Ge7Li17Mg5Pd7Te4 (space group R3m) by r2SCAN+rVV10 -> smallest unscreened plasma frequency for any polarisation direction 0.33 eV, plasma frequency maximized over polarization directions 4.29 eV, a-axis plasma frequency 4.29 eV, plasma frequency ωp along b 4.29 eV, ωp (E ∥ c) 0.33 eV, root-mean-square Fermi speed ⟨v_F²⟩^(1/2) 6.24 10⁵ m/s
Pb5InTe4 (space group I4/mmm) by PBEsol -> smallest unscreened plasma frequency for any polarisation direction 3.88 eV, plasma frequency maximized over polarization directions 5.16 eV, a-axis plasma frequency 3.88 eV, plasma frequency ωp along b 3.88 eV, ωp (E ∥ c) 5.16 eV, root-mean-square Fermi speed ⟨v_F²⟩^(1/2) 8.28 10⁵ m/s